knebelite (MnFeSiO4) by r2SCAN+U -> Weiss temperature -109 K
LiCrSnCl6 (space group P-31c) by r2SCAN+U -> Weiss temperature -7.1 K
CsKCuCl4 (space group P21/m) by r2SCAN+U+rVV10 -> Weiss temperature -2.5 K
AgMgPdF6 (space group C2/c) by DFT-r2SCAN -> Weiss temperature 6.5 K
Na3MnRh3S8 (space group R-3m) by DFT-r2SCAN -> Weiss temperature -73 K
Li2MnHf2Se6 (space group C2/m) by DFT-r2SCAN -> Weiss temperature -26 K
LaCrGeO5 (space group Pbam) by DFT-r2SCAN -> Weiss temperature -270 K
BaNbF6 (space group C2/m) by DFT-r2SCAN -> Weiss temperature -0.57 K
Ni2Rh6Pt (space group C2/m) by DFT-r2SCAN -> Weiss temperature 320 K
Ba2MnB6O12 (space group R-3) by r2SCAN+U -> Weiss temperature -0.64 K
CeHg2Co3F12 (space group C2/m) by r2SCAN+U -> Weiss temperature -75 K
Ag2FeScO4 (space group P-3m1) by r2SCAN+U -> Weiss temperature -89 K
AlCrWO6 (space group P-31c) by r2SCAN+U -> Weiss temperature -5.7 K
SrV6O11 (space group Cc) by r2SCAN+U -> Weiss temperature 70 K
In2CrF5 (space group C2/m) by r2SCAN+U+rVV10 -> Weiss temperature -65 K
NiRh2 (space group Immm) by DFT-r2SCAN -> Weiss temperature 359 K